Computed values

Au$_{2}$CrO$_{2}$ [P$\bar{3}$m1]; HSE06; unit-cell volume 65.56 Å³; number of formula units Z 1
Mo2ZrN3 [P-3m1]; PET-MAD-S 1.6 (machine-learned potential); unit cell volume 127.7 Å³; number of atoms in the cell 12; volume per atom 10.65 Å³
SnHf3CGe3 [P3m1]; HISS+SOC; unit cell volume 197.3 Å³; number of formula units Z 1
Sr3MgSe4 [Pm-3m]; PET-OMAD-S (machine-learned potential); cell volume 222.9 Å³; number of atoms in the cell 8; volume per atom 27.86 Å³
Rb$_{5}$AuO$_{2}$ [Cmcm]; r²SCAN+rVV10; unit-cell volume 990.7 Å³; number of formula units Z 4
LaAlGe [P4/nmm]; PW91; cell volume V (Z = 2) 139.5 Å³
C6H8N4O6S2 [C2/c]; r²SCAN+rVV10; conventional cell volume 1008 Å³; number of formula units Z 4
Ag$_{3}$VTe$_{4}$ [P$\bar{4}$3m]; r2SCAN; cell volume (8 atoms) 262.6 Å³
LuTlTe2 [I4/mcm]; PET-MAD-S 1.6 (machine-learned potential); unit cell volume (Z = 4) 569.3 Å³; volume per atom 35.58 Å³
GdCrOSe$_{2}$ [C2/m]; r2SCAN; unit-cell volume (20 atoms) 357.8 Å³; volume per atom 17.89 Å³
Pr$_{5}$Ge$_{3}$C [P6$_{3}$/mcm]; r2SCAN; volume of the unit cell (Z = 2) 472.7 Å³
Li$_{5}$AgHg$_{3}$Sb$_{4}$ [P$\bar{4}$2m]; r²SCAN+rVV10; unit cell volume (13 atoms) 287.0 Å³